DFT results

Crystal & Space group & Functional & Result \\
\hline
NaGdAs₂O₇ & C2 & r2SCAN shifted to the HSE06 gap & refractive index at 589 nm (at 18° from a) 1.70; refractive index at 589 nm (at 30° from c) 1.71; refractive index at 589 nm (along b) 1.72 \\
Ba₂NdInS₅ & Cmc2₁ & r2SCAN+rVV10 shifted to the HSE06 gap & refractive index at 589 nm (along a) 2.50; refractive index at 589 nm (along b) 2.44; refractive index at 589 nm (along c) 2.47 \\